Computed values

Q: What does r2SCAN+rVV10 with HSE06 band edges give for SrTiO3(110) (Pm-3m)/CeO2(110) (Fm-3m)?
A: The barrier height for holes going from the film to the substrate is 0.0859 eV and the barrier height for electrons going from the substrate to the film is -0.0561 eV.

Q: What does r2SCAN+rVV10 with HSE06 band edges give for P21/m ZrS3(001) on Pm-3m RbCaF3(110)?
A: The barrier height for holes going from the film to the substrate is 2.63 eV and the barrier height for electrons going from the substrate to the film is -4.12 eV.

Q: What does r2SCAN+rVV10 with dielectric-dependent hybrid r2SCAN band edges give for ZnSe(110) (F-43m)/AlInAs2(112) (P-4m2) [zincblende (110)], coincidence cell 2 (remark: not checked against measurements)?
A: The barrier height for holes going from the film to the substrate is -0.93 eV and the barrier height for electrons going from the substrate to the film is 0.22 eV.

Task: estimate the r2SCAN+rVV10 with HSE06 band edges result for F-43m CuCl(110) on I4mm BaSrTi2O6(110) [perovskite (100)].
Answer: barrier height for holes going from the film to the substrate 0.991 eV and barrier height for electrons going from the substrate to the film 0.0490 eV

Task: estimate the r2SCAN+rVV10 with HSE06 band edges result for Y3Al5O12(110) (Ia-3d)/Cs2GeF6(110) (Fm-3m).
Answer: barrier height for holes going from the film to the substrate 3.32 eV and barrier height for electrons going from the substrate to the film 0.77 eV

Q: What does r2SCAN+rVV10 with HSE06 band edges give for LiC(011) (Immm)/Ge(100) (Fd-3m), coincidence cell 2?
A: The barrier height for holes going from the film to the substrate is -3.48 eV and the barrier height for electrons going from the substrate to the film is 0.495 eV.

Q: What does r2SCAN+rVV10 with HSE06 band edges give for SiC(110) (F-43m)/BP(110) (F-43m)?
A: The barrier height for holes going from the film to the substrate is -1.66 eV and the barrier height for electrons going from the substrate to the film is -1.39 eV.

Task: estimate the r2SCAN+rVV10 with HSE06 band edges result for GaSe(0001) (P6_3/mmc)/AlInP2(112) (P-4m2) [zincblende (110)].
Answer: barrier height for holes going from the film to the substrate 0.30 eV and barrier height for electrons going from the substrate to the film -0.09 eV